## NaGd(SO4)2·H2O in #154
r²SCAN shifted to the HSE06 gap results
RI at 589 nm (polarization ⊥ c): 1.56
refractive index n_c at 589 nm: 1.59

## BBi3O9Te in #173, vacant B site (VB), in the growth regime where the defect forms most readily
r²SCAN with HSE06 band edges results
energy of formation for net charge +3 with the electron chemical potential at the VBM: 1.84 eV
energy of formation for net charge +2 with the electron chemical potential at the VBM: 0.98 eV
energy of formation for net charge +1 with the electron chemical potential at the VBM: 1.78 eV
energy of formation for net charge 0 with the electron chemical potential at the VBM: 3.48 eV
energy of formation for net charge -1 with the electron chemical potential at the VBM: 4.72 eV
energy of formation for net charge -2 with the electron chemical potential at the VBM: 6.52 eV

## Tl2PaI2Br4 in C2/m
HSE06 results
theoretical E_g: 3.09 eV

## Hf-Zr-Fe compound HfZr3Fe8 in #160
r²SCAN results
ρ × λ (worst axis): 16.0 ×10⁻¹⁶ Ω m²
transport spin polarization: 1 %

## Co-Rh compound Co3Rh4 in #139
r²SCAN results
ρ × λ (worst axis): 11.1 ×10⁻¹⁶ Ω m²
transport spin polarization: 16 %

## BiCFO3 in #189
r²SCAN results
hole effective mass m_h* in the (001) plane: 40 m_e
hole effective mass along the c axis: 1.3 m_e

## Cu2FeInTe4 in I-4
r²SCAN results
average spin moment per Fe atom including induced moments: 4.52 μB

## UTe4Br5 in P-1, (001) surface, ending in Br over Br and Br
r²SCAN+rVV10 results
surface energy σ: 0.15 J m⁻²